With r²SCAN, we obtain for Mg2Si2PSb3 (C2) a unit cell volume of 440.3 Å³ and a number of formula units Z of 2.

With GGA-PBEsol, we obtain for Nb4BCP2 (P-3m1, #164) a unit cell volume (Z = 1) of 108.4 Å³.

Calculations on La2Ni3AgGe4 (P-4m2, #115) with r²SCAN yield a unit cell volume (10 atoms) of 179.5 Å³.

With WC, we obtain for C15 HfCr2 a unit cell volume (24 atoms) of 345.9 Å³ and a volume per atom of 14.41 Å³.

With r²SCAN+rVV10, we obtain for Ba4Bi3SnO12 (R-3, #148) a unit cell volume (hexagonal axes, 60 atoms) of 949.2 Å³.

Calculations on LiBiO3 (R-3c, #167) with GGA-PBE yield a unit cell volume (hexagonal axes) of 372.1 Å³ and a number of formula units Z of 6.

Calculations on Al5Sb3Se3 (Pmm2, #25) with LDA yield a unit cell volume (11 atoms) of 301.6 Å³.

With r²SCAN, we obtain for CsNb3Se6 (P6322, #182) a unit cell volume of 596.0 Å³ and a number of formula units Z of 2.

With rev-vdW-DF2, we obtain for Be2SnPbSb4 (I-4, #82) a unit cell volume (16 atoms) of 462.8 Å³.

Calculations on Eu3InO (Pm-3m, #221) with SevenNet-0 (machine-learned potential) yield a unit cell volume of 129.1 Å³ and a number of formula units Z of 1.

Calculations on BaLuAl4Ge4 (P2/m, #10) with GGA-PBE yield a unit cell volume (10 atoms) of 228.1 Å³.

With r²SCAN+rVV10, we obtain for InFeF6 (P-1, #2) a unit cell volume of 103.1 Å³ and a number of atoms in the cell of 8.

Calculations on Sr2MgB2O6 (C2/m) with MACE-MPA-0+D3(BJ) (machine-learned potential) yield a unit cell volume of 252.6 Å³ and a number of formula units Z of 2.

Calculations on α-Sn with TPSS yield a unit cell volume of 288.1 Å³ and a number of atoms in the cell of 8.

With GAM, we obtain for AgIn2AsSe2 (I-4m2, #119) a unit cell volume (12 atoms) of 372.1 Å³.

Calculations on GdCu2 (Imma, #74) with r²SCAN yield a unit cell volume (Z = 4) of 215.0 Å³ and a volume per atom of 17.92 Å³.